Simulation summary

The (010) surface of CaMgF4 [Cmmm] (10.7 Å film) was studied in LAK, where its surface EA equals 2.4 eV.

The (11-20) surface plane of ScInAlN3 [P3m1, no. 156] (9.4 Å thick) was studied in GGA-PBEsol, where its surface EA equals 3.9 eV.